1. rubidium cadmium oxide Rb<sub>6</sub>Cd<sub>8</sub>O<sub>11</sub> [P2<sub>1</sub>/c], temperature: 300: Boltzmann equation in r2SCAN average frequency-normalised phonon broadening at 300 K at the r2SCAN level 5.6 %, relative coherence contribution to the lattice thermal conductivity at 300 K (r2SCAN) 46 %